Calculated properties

formula; symmetry; system; functional; remark; result
orthorhombic zinc tin nitride; Pna21, No. 33; (100) facet; r2SCAN+rVV10; -; surface energy γ 1.9 J m-2
cobalt diselenide; C2/m, No. 12; at a pressure of 3 GPa; HISS; -; density of states within about 0.2 eV of the Fermi energy 0.141 states/eV per atom
Pd2Pt2Cu; R-3m; -; r²SCAN; -; electronic density of states at the Fermi level N(EF) 1.16 per eV per atom
Y6C3Te2; C2/m, No. 12; -; r2SCAN+rVV10; -; average volume per atom 23 Å^3/atom
BaMg3Sn2; C2/m, No. 12; -; r²SCAN; -; electronic density of states at the Fermi level N(EF) 0.24 per eV per atom
arsenopyrite-type FeSbS; -; -; r²SCAN; -; "effective hole mass parallel to b 1.7 m0; effective mass of holes at 16° to the a-axis 1.7 m0; effective hole mass along a direction tilted 16° from the normal to the a–b plane 2.9 m0"
tetragonal NiF2(101) covered by tetragonal Mn3Ga(112); -; -; r2SCAN+rVV10 with HSE06 band edges; this method failed a lab check: a barrier's change between two metals on one substrate; "Ec − EF at the interface 2.74 eV; EF − Ev at the interface 3.25 eV"
Li2Cr3NbO8; P63mc, No. 186; -; HSE; -; largest absolute integrated magnetization in any Cr atomic sphere 2.42 μ_B
NaSc4F12; I4/mmm, No. 139; -; HSE; -; calculated single-spin-channel band gap 9.64 eV
MgCd2SSe2; Imm2, No. 44; (010) facet, t_film = 12.6 Å; vdW-DF; doubtful: it includes the strain energy of another functional's geometry; surface energy γ 0.4 J m-2
Hf3Rh2Cu; P4/mmm, No. 123; -; r²SCAN; -; "reflection dip wavelength λ_dip 410 nm; reflectance R(λ_dip) 29 %"
Ta2TiSiC4; P3m1, No. 156; +1% (10-10) biaxial strain; MACE-MPA-0 (machine-learned potential); -; "elastic strain energy 1.982 meV per atom; average in-plane stress (tensile positive) 2.451 GPa"
Na3TbBi2S6; C2/m, No. 12; -; r²SCAN; -; "electron m* (∥ b) 0.42 m0; electron mass parallel to the a-axis 0.42 m0; effective electron mass along c* 24 m0"
NaSn2(AsO4)3; R-3c, No. 167; -; r²SCAN; -; "Sn 5s orbital occupancy per atom 0.6; DOS-weighted average of E − E_VBM over occupied Sn 5s states -7.60 eV; Sn 5p orbital occupancy per atom 0.9; DOS-weighted average of E − E_VBM over occupied Sn 5p states -4.96 eV; As 4s orbital occupancy per atom 0.5; DOS-weighted average of E − E_VBM over occupied As 4s states -8.76 eV"
Sr3In2Sn4; C2/m, No. 12; -; r²SCAN; -; ⟨ε2^inter⟩ (800–2500 nm) 19
LiCuSi; P63/mmc; -; r²SCAN; -; ρ(300 K) 17 uOhm cm
BaMnWO6; P312; -2% uniaxial strain along [11-20]; GGA-PBEsol; -; lowest zone-center optical phonon frequency (negative if imaginary) 64.96 1/cm
B2 RhGa; Pm-3m; (110) surface, 4.2 Å film; PBEsol+DMFT; -; "largest long-lived d-shell local moment in the paramagnetic state 0.069 μ_B; instantaneous d-shell moment (maximum over sites) 1.173 μ_B; quasiparticle mass renormalization 1.106"
Ti8MnSi2; Immm; -; r²SCAN; -; "Vzz(Mn) 5.44 ×10²¹ V/m²; EFG asymmetry (Mn) 0.43; magnitude of CQ(Mn) 43.4 MHz; position of the highest-frequency peak in the manganese NQR spectrum 12.6 MHz; Vzz(Si) -1.39 ×10²¹ V/m²; EFG asymmetry (Si) 0.76"
Ba2CoSi2O7; P-421m; at 300 K; r2SCAN+U; -; "κph 2.9 W/(m K); isotopically pure lattice thermal conductivity 2.9 W/(m K); lattice thermal conductivity at a crystallite size of 100 nm 1.8 W/(m K); phonon thermal diffusivity Dph 1.5 mm²/s; constant-volume heat capacity 1.96 MJ/(m³ K); Cv-weighted anharmonic phonon linewidth as % of frequency 2.4"
CoGa2O4; Imma; -; r2SCAN+D3; -; average volume per atom 10 Å^3/atom
Ba2Cu2US5; C2/m, No. 12; -; HSE; -; "high-frequency dielectric constant 6.05; refr. index 2.46; refractive index anisotropy (Δn) 0.220; normal-incidence reflectance below the band gap 0.178; αe 35.1 Å³ per formula unit"
LiHoS2; R-3m; (10-17) surface; r²SCAN; -; surface energy γ 0.5 J m-2
Sr3Ce2HfN6; C2/m, No. 12; -; r2SCAN shifted to the HSE06 gap; -; "calculated absorption onset energy minus bandgap 0.02 eV; direct optical absorption onset E_onset at 10 μm⁻¹ 2.21 eV; direct-transition absorption coefficient α(589 nm) 5.9 per μm; limiting efficiency of a 0.5-micrometre-thick solar cell based on the direct absorption spectrum 24.6 %"